When LiCm2RuO6 in P21/c is calculated with r²SCAN, the energy above hull is 0.0 meV/atom, the cohesive energy is 5.84 eV/atom, the density is 9.81 g/cm³, the net moment is 11 μB per formula unit and the formation energy with spin-orbit coupling is -2.581 eV/atom.